DFT results

At the r2SCAN+SOC level, Rb2YGaBr6 (space group P21/c, No. 14) shows an electronic band gap at the r2SCAN+SOC level of 3.41 eV.

At the r2SCAN+SOC level, SrCaGe (space group Pnma, No. 62) shows an electronic band gap at the r2SCAN+SOC level of 0.73 eV.